First-principles data

formula, space group, functional, remark, total spin moment per formula unit [μB]
V2CN, R-3m, r2SCAN meta-GGA, -, 0.00
Bi2RuFeO6, R3, vdW-DF-cx, another spin order may be lower, 3.75
monoclinic KNaAl2Te2S2, C2/c, r²SCAN+rVV10, -, 0.00
tetragonal FeNi4, P4/mmm, r2SCAN meta-GGA, -, 5.99
tetragonal RhIr5, P4/mmm, r²SCAN+rVV10, -, 0.00
orthorhombic SnSi2N2, Cmc2_1, r2SCAN meta-GGA, -, 0.00
hexagonal Hf2Zr3Ir3N, P6_3/mcm, r2SCAN meta-GGA, -, 0.00
orthorhombic MgCo6As2P2, Amm2, r2SCAN meta-GGA, -, 2.47
trigonal Fe2Co, P-3m1, optPBE-vdW, -, 6.86
Cd(OH)Cl, P3m1, r²SCAN+D4, -, 0.00
monoclinic Nd4Cu2O7, C2/m, r²SCAN+U, 4f moments left out, 0.00
tetragonal BaCaMnCoO5, I4/mmm, r2SCAN meta-GGA, another spin order may be lower, 7.00
tetragonal Lu2TeO6, P4_2/mnm, r²SCAN+rVV10, -, 0.00
kesterite Cu2ZnGeS4, I-4, r2SCAN meta-GGA, -, 0.00
orthorhombic Lu3Cr2Si3, Cmcm, DFT (PBE), other calculations of this phase find no net moment, 4.38
trigonal TaMo2Te2Se4, P3m1, r²SCAN+rVV10, -, 0.86
Li2CuCrO4, Imma, r2SCAN meta-GGA, -, 1.00
Fe7Mn3PdNi3, P4mm, rev-vdW-DF2, doubtful; another spin order may be lower, 11.58
tetragonal Rh2FeSi, I4/mmm, r2SCAN meta-GGA, -, 4.11
monoclinic Rb3Bi2CuS5, P2/c, r²SCANh, -, 0.00
tetragonal GdSn3, P4/mmm, LDA (VWN), -, 0.00
hexagonal MnS, P6_3/mmc, PBEsol+SOC, not the ground state, 2.01
monoclinic SrAg2FeF8, P2/m, r²SCAN+U, -, 0.00
trigonal Pu2AsCl2, P-3m1, r²SCAN+rVV10, -, 11.0